Computed values

formula & space group & system & measured & functional & remark & result \\
\hline
BaSn3O4 & P-62c & - & - & r2SCAN & - & electronic permittivity 5.50; ionic permittivity 7.19; refractive index 2.34; birefringence 0.076; reflectance below the gap 0.162; electronic polarisability 22.3 Å³ per formula unit \\
cubic CdS(110)/cubic CuI(110) heterojunction & - & - & - & r²SCAN+rVV10 with HSE06 band edges & not checked against measurements & valence offset (film less substrate) -1.18 eV; conduction offset (film less substrate) -1.63 eV \\
LiZn2GaS4 & I-42m & - & - & r2SCAN & - & net magnetic moment 0.00 μB/atom \\
LaCa4Mg & P4/mmm & - & - & HSE06 & - & calculated band gap 0.00 eV \\
CaNb2F11 & Ibam & - & - & r2SCAN & - & volume 14.2 Å³/atom \\
ScSbN & P3m1 & - & - & r²SCAN+rVV10 & - & density 5.88 g/cm³; energy above competing phases 522 meV/atom; cohesive energy 4.92 eV/atom; states at Fermi level 0.23 per eV per atom \\
C30H34 & P-1 & - & - & r²SCAN+rVV10 & - & energy above hull 104 meV/atom; cohesive energy 4.92 eV/atom; density 1.21 g/cm³ \\
Hg3Se2F2 & I2_13 & - & - & r2SCAN & - & volume 21.5 Å³/atom \\
barium diazenide (BaN2) & I4/mmm & - & - & r2SCAN & - & resistivity times mean free path along worst axis 428 ×10⁻¹⁶ Ω m² \\
GST-124 (GeSb2Te4) & R3m & As-on-Ge substitution (AsGe), in the growth that favours it most & - & r²SCAN+rVV10 with HSE06 band edges & further charges may be stable & formation energy with Fermi level in mid gap 0.66 eV \\
TiCuAl6 & Fm-3m & - & - & HSE06 & - & lowest optical phonon at the zone centre (negative if imaginary) 72.58 cm⁻¹ \\
Zr3Pt2NiGe3 & P3m1 & -0.5% biaxial strain in the (11-20) plane & - & r²SCAN+SOC & - & hole mass (harmonic mean over directions) 0.484 m_e; energy relative to the unstrained cell 0.799 meV/atom; mean in-plane stress, positive in tension -1.383 GPa \\
Th3C2O & Immm & - & - & r²SCAN+rVV10 & - & bulk modulus 159 GPa \\
WRh6Pt2 & C2/m & - & - & r2SCAN & - & absorption of a small sphere in water (400 to 700 nm) 7.6 μm²/μm³; absorption of a small sphere in water (700 to 1350 nm) 2.0 μm²/μm³ \\
CsGaHP3O10 & Pca2_1 & - & - & r2SCAN & - & field gradient Vzz (Cs) 4.12 ×10²¹ V/m²; field gradient's asymmetry (Cs) 0.69; quadrupole coupling size (Cs) 0.342 MHz; highest NQR line (Cs) 0.070 MHz; field gradient Vzz (Ga) 1.84 ×10²¹ V/m²; field gradient's asymmetry (Ga) 0.57 \\
Mn4SnH2Si4B2O18 & P-1 & - & - & r²SCAN+U & - & field gradient Vzz (Sn) -3.93 ×10²¹ V/m²; field gradient's asymmetry (Sn) 0.90; field gradient Vzz (H) 3.57 ×10²¹ V/m²; field gradient's asymmetry (H) 0.05; quadrupole coupling size (H) 0.246 MHz; highest NQR line (H) 0.188 MHz \\
Zr2NiRuBi2 & I-42d & - & - & r2SCAN & - & gap slope with pressure -1.4 meV/GPa; calculated gap slope with log volume 0.18 eV; calculated least direct gap slope with log volume 0.19 eV; hydrostatic bulk modulus 127 GPa \\
AgCu(SeO4)2 & P-1 & at 300 K & - & r2SCAN & - & median free path (heat carriers) 15 nm; median speed (heat carriers) 2.3 km/s; median lifetime (heat carriers) 6.5 ps \\
Zr4FeZn3 & P4/mmm & - & - & r2SCAN & - & density 7.14 g/cm³ \\
BaAg2GeSeS3 & P1 & p-type conduction & - & r²SCAN+SOC & The undoped crystal's own electrons and holes change the coefficient by 10 μV/K or more up to 10¹⁸ per cm³ at 900 K, and the second set's often at heavier doping and lower temperature too. Those values hang on the gap, and on giving electrons and holes the same relaxation time. r2SCAN usually makes a gap too narrow. HSE06 gives these bands a gap of 1.46 eV & highest power factor over relaxation time (300 K) 2.9 ×10¹⁰ W/(m K² s); highest power factor over relaxation time (600 K) 7.9 ×10¹⁰ W/(m K² s); highest power factor over relaxation time (900 K) 14 ×10¹⁰ W/(m K² s) \\
Rh(111)/CaO(001) & - & - & - & r²SCAN+rVV10 with HSE06 band edges & - & electron barrier 2.78 eV \\
amorphous Si39Y36Al25 oxynitride with 20% N & - & - & - & r²SCAN+rVV10 & a learned potential made the glass & mean Born charge (Al) 2.74 e; mean Born charge (N) -2.34 e; mean Born charge (O) -2.04 e; mean Born charge (Si) 3.14 e; mean Born charge (Y) 3.68 e \\
zinc-blende ZnSe & - & Zn vacancy (VZn) & - & HSE06 & - & transition level above valence band (0/-1) 0.60 eV; transition level below conduction band (0/-1) 1.82 eV; transition level above valence band (-1/-2) 0.67 eV; transition level below conduction band (-1/-2) 1.75 eV \\
BaYFe2O5 & P4/mmm & - & - & HSE06 & - & electronic permittivity 7.93; refractive index 2.82; birefringence 1.240; reflectance below the gap 0.226; electronic polarisability 19.2 Å³ per formula unit \\
Cs3ErF6 & C2/m & - & - & r2SCAN & 4f levels left out & energy above hull 0.0 meV/atom; density 4.82 g/cm³ \\
Mg2NiIr & Fm-3m & - & - & r2SCAN & - & bulk modulus 128 GPa \\
Fe3Co4Si & I4/mmm & (116)-oriented surface & - & r2SCAN & - & surface energy 2.68 J/m2 \\
CaPb3Se4 & Cmmm & - & - & r2SCAN & - & bulk modulus 52 GPa \\
LuCuO2 & P6_3/mmc & p-type conduction & - & r²SCAN+SOC & - & Seebeck coefficient at 900 K (doping 1e+18 per cm³) 885 μV/K; Seebeck coefficient at 900 K (doping 1e+19 per cm³) 687 μV/K; Seebeck coefficient at 900 K (doping 1e+20 per cm³) 488 μV/K; Seebeck coefficient at 900 K (doping 1e+21 per cm³) 289 μV/K \\
LaHg3 & P6_3/mmc & - & density 12.3 g/cm³ (Ni3Sn type, hexagonal, X-ray density, calculated from measured cell) & r2SCAN & - & density 11.8 g/cm³ \\
CaLa2MoO6 & P2_1/c & - & - & r²SCAN+U & - & mean Bader charge (Ca) 1.55 e; mean Bader charge (La) 2.13 e; mean Bader charge (Mo) 2.32 e; mean Bader charge (O) -1.35 e \\
CrVSe4 & P2/m & - & - & r²SCAN+rVV10 & - & volume 20.9 Å³/atom \\